Simulation summary

TiOBr2 (titanium oxydibromide) [Imm2] | HSE06+D3 | total magnetic moment per formula unit: 0.00 μB
L12 Fe3Pd [Pm-3m] | WC | total magnetic moment per formula unit: 8.49 μB
Y2VPt9 [P4/mmm] | r2SCAN | total magnetic moment per formula unit: 0.00 μB
Ti3SnNb2O13 [P2/m] | r2SCAN+U | total magnetic moment per formula unit: 0.00 μB